KGeSiH (P63mc)
functional: r2SCAN with independent particles and r2SCAN's gap
ion-clamped dielectric constant within the independent-particle approximation (IPA): 8.12
polarization anisotropy of the absorption onset: 0.46 eV

orthorhombic BaCuScTe3 (Cmcm, #63)
functional: an independent-particle absorption spectrum (r2SCAN, shifted to HSE06's gap)
ion-clamped dielectric constant within the independent-particle approximation (IPA): 8.85
static birefringence Δn (IPA): 0.208
long-wavelength refractive index (IPA): 2.97
polarization anisotropy of the absorption onset: 0.58 eV
calculated optical absorption edge minus bandgap: 0.39 eV

rhombohedral K2Sn2O3 (R-3m, #166), gap: HSE06, wavelength: 589, thickness: 500
functional: r2SCAN+rVV10 with independent particles and HSE06's gap
ion-clamped dielectric constant within the independent-particle approximation (IPA): 4.65

α-tetraphosphorus tetrasulfide (C2/c, #15)
functional: r2SCAN+rVV10 with independent particles and HSE06's gap
ion-clamped dielectric constant within the independent-particle approximation (IPA): 6.12
Abbe no.: 12.4
polarization anisotropy of the absorption onset: 0.15 eV
photovoltaic efficiency limit for an absorber thickness of 500 nm: 3.8 %
α(589 nm): 0.00 per μm

trigonal Tl2TiF6 (P-3m1, #164), gap: HSE06, wavelength: 225, thickness: 500
functional: r2SCAN+rVV10 with independent particles and HSE06's gap
ion-clamped dielectric constant within the independent-particle approximation (IPA): 3.33

Li2ThCl6 (P-31m), gap: HSE06, wavelength: 589, thickness: 500
functional: r2SCAN+rVV10 with independent particles and HSE06's gap
ion-clamped dielectric constant within the independent-particle approximation (IPA): 3.14